Computed values

- trigonal InReS3 (P-31m): r2SCAN+rVV10 volume of the unit cell (Z = 2) 204.5 Å³
- trigonal NaLiZnTe2 (P3m1): DFT-PBEsol volume of the unit cell (Z = 1) 127.7 Å³
- cubic ordered Sn0.625Si0.375 (P-43m): RPBE volume of the unit cell (8 atoms) 247.2 Å³, volume per atom 30.90 Å³
- SeICl (P1): SevenNet-l3i5+D3(BJ) (machine-learned potential) volume of the unit cell 207.0 Å³, number of atoms in the cell 6, volume per atom 34.50 Å³
- orthorhombic LaPdPt2Au2 (Cmmm): DFT (r2SCAN) volume of the unit cell 234.4 Å³, number of atoms in the cell 12, volume per atom 19.53 Å³
- tetragonal CrPt4Au3 (I4/mmm): MACE-MPA-0 (machine-learned potential) volume of the unit cell 260.2 Å³, number of atoms in the cell 16
- Ti5Al2C3 MAX phase: DFT-PBEsol volume of the unit cell (hexagonal axes, Z = 3) 387.3 Å³, volume per atom 12.91 Å³
- NbRhNi4 (F-43m): PET-OMat-S (machine-learned potential) volume of the unit cell (24 atoms) 295.3 Å³, volume per atom 12.31 Å³
- Tl2CeMgSe4 (P2/m): r2SCAN+rVV10 volume of the unit cell 220.9 Å³, number of atoms in the cell 8
- monoclinic Ce2PrSmN4 (P2/m): DFT (r2SCAN) volume of the unit cell (Z = 1) 132.3 Å³
- MgGeP2O8 (C2/m): MACE-MPA-0+D3(BJ) (machine-learned potential) volume of the unit cell 253.2 Å³, number of formula units Z 2
- hexagonal Y2AuZnSi2 (P-6m2): DFT (LDA) volume of the unit cell (Z = 1) 115.0 Å³
- orthorhombic Ta2TiMoSi4 (Pmm2): DFT-PBEsol volume of the unit cell 120.6 Å³, number of formula units Z 1
- monoclinic CdZn2SSe2 (Cm): DFT-PBEsol volume of the unit cell 281.1 Å³, number of formula units Z 2
- orthorhombic NbCuAl (Imma): DFT (r2SCAN) volume of the unit cell 174.1 Å³, number of formula units Z 4
- trigonal Eu2ZnCoO2Se2 (P3m1): DFT (r2SCAN) volume of the unit cell (Z = 1) 154.0 Å³, volume per atom 19.25 Å³
- orthorhombic ordered MgSn0.5Ge0.5N2 (Pmn21): r2SCAN+rVV10 volume of the unit cell (16 atoms) 202.6 Å³, volume per atom 12.66 Å³
- orthorhombic IrGaS (Pmn21): DFT (r2SCAN) volume of the unit cell (6 atoms) 97.76 Å³, volume per atom 16.29 Å³
- rhombohedral Li3VSSe3 (R3m): hybrid DFT (HSE06) volume of the unit cell (hexagonal axes) 690.2 Å³, number of formula units Z 3
- Ba2La8Al2Sb2O3 (P4/mmm): r2SCAN+rVV10 volume of the unit cell 956.8 Å³, number of atoms in the cell 34
- La2NiH6 (Fm-3m): DFT (r2SCAN) volume of the unit cell 396.7 Å³, number of formula units Z 4
- trigonal Cr5Si (P-3m1): DFT (r2SCAN) volume of the unit cell 72.42 Å³, number of atoms in the cell 6, volume per atom 12.07 Å³
- monoclinic MnF4 (manganese(IV) fluoride) (P21/c): r2SCAN+U+rVV10 volume of the unit cell 234.0 Å³, number of formula units Z 4
- rhombohedral Sr3Mn2Sb2Te2 (R3m): DFT (r2SCAN) volume of the unit cell (hexagonal axes) 880.5 Å³, number of atoms in the cell 27
- cubic CuBC4N4 (copper(I) tetracyanoborate) (P-43m): DFT-PBEsol volume of the unit cell (Z = 1) 155.2 Å³
- Tl3SbO3 (P31m): rev-vdW-DF2 volume of the unit cell 179.5 Å³, number of formula units Z 1
- rhombohedral Y2Bi12HfRuO24 (R-3): DFT (r2SCAN) volume of the unit cell (hexagonal axes) 2029 Å³, number of atoms in the cell 120
- Li2SiO3 (Cmc21): MACE-MPA-0 (a learned potential that was trained on PBE), at its own relaxed structure and not DFT's volume of the unit cell 245.8 Å³, number of atoms in the cell 24
- monoclinic InVN2Cl2 (Cm): PBE+D3(BJ) volume of the unit cell (Z = 2) 224.9 Å³, volume per atom 18.74 Å³
- BaCuNiGa (R3m): DFT (LDA) volume of the unit cell (hexagonal axes) 243.9 Å³, number of formula units Z 3
- hexagonal RuAl2 (P6222): DFT (r2SCAN) volume of the unit cell 123.9 Å³, number of atoms in the cell 9
- tetragonal Ba2SrO(O2)2 (I4/mmm): DFT (r2SCAN) volume of the unit cell 271.5 Å³, number of formula units Z 2, volume per atom 16.97 Å³